{"formula": "Ba₂ZnAsP", "sg": "Pmmn", "xc": "r2SCAN+rVV10 shifted to the HSE06 gap", "calculated absorption onset relative to the band gap [eV]": 0.48, "direct absorption edge (α = 10 μm⁻¹) [eV]": 1.90, "absorption coefficient at 589 nm from direct transitions [per μm]": 13, "maximum theoretical PV efficiency for a 0.5-micrometer-thick absorber (direct absorption only) [%]": 14.2}
{"formula": "CsKNi₂Cl₈", "sg": "R3̄", "xc": "r2SCAN+U+rVV10 shifted to the HSE06 gap", "calculated absorption onset relative to the band gap [eV]": 0.05, "direct absorption edge (α = 10 μm⁻¹) [eV]": 2.85, "absorption coefficient at 589 nm from direct transitions [per μm]": 0.00, "maximum theoretical PV efficiency for a 0.5-micrometer-thick absorber (direct absorption only) [%]": 7.8}
{"formula": "Sr₂SnS₅", "sg": "P2₁2₁2", "xc": "r2SCAN shifted to the HSE06 gap", "calculated absorption onset relative to the band gap [eV]": 0.44, "direct absorption edge (α = 10 μm⁻¹) [eV]": 3.15, "absorption coefficient at 589 nm from direct transitions [per μm]": 0.00, "maximum theoretical PV efficiency for a 0.5-micrometer-thick absorber (direct absorption only) [%]": 8.3}
{"formula": "AgRuCl₆", "sg": "R3̄", "xc": "r2SCAN shifted to the HSE06 gap", "calculated absorption onset relative to the band gap [eV]": 0.04, "direct absorption edge (α = 10 μm⁻¹) [eV]": 1.20, "absorption coefficient at 589 nm from direct transitions [per μm]": 25, "maximum theoretical PV efficiency for a 0.5-micrometer-thick absorber (direct absorption only) [%]": 30.5}
{"formula": "CsTb₂Ag₃Te₅", "sg": "Cmcm", "xc": "r2SCAN+rVV10 shifted to the HSE06 gap", "remark": "4f levels left out", "calculated absorption onset relative to the band gap [eV]": 0.47, "direct absorption edge (α = 10 μm⁻¹) [eV]": 2.51, "absorption coefficient at 589 nm from direct transitions [per μm]": 1.5, "maximum theoretical PV efficiency for a 0.5-micrometer-thick absorber (direct absorption only) [%]": 16.5}
{"formula": "KLiRuBr₆", "sg": "P312", "xc": "r2SCAN+rVV10 shifted to the HSE06 gap", "calculated absorption onset relative to the band gap [eV]": 0.01, "direct absorption edge (α = 10 μm⁻¹) [eV]": 2.49, "absorption coefficient at 589 nm from direct transitions [per μm]": 0.78, "maximum theoretical PV efficiency for a 0.5-micrometer-thick absorber (direct absorption only) [%]": 25.9}
{"formula": "Gd₂MgCrO₆", "sg": "P1̄", "xc": "r2SCAN+U shifted to the HSE06 gap", "calculated absorption onset relative to the band gap [eV]": 0.08, "direct absorption edge (α = 10 μm⁻¹) [eV]": 3.51, "absorption coefficient at 589 nm from direct transitions [per μm]": 0.00, "maximum theoretical PV efficiency for a 0.5-micrometer-thick absorber (direct absorption only) [%]": 8.7}
{"formula": "Rb2WBr2Cl4", "sg": "I4/mmm", "xc": "r2SCAN+U+rVV10 shifted to the HSE06 gap", "calculated absorption onset relative to the band gap [eV]": 1.61, "direct absorption edge (α = 10 μm⁻¹) [eV]": 3.09, "absorption coefficient at 589 nm from direct transitions [per μm]": 0.00, "maximum theoretical PV efficiency for a 0.5-micrometer-thick absorber (direct absorption only) [%]": 3.7}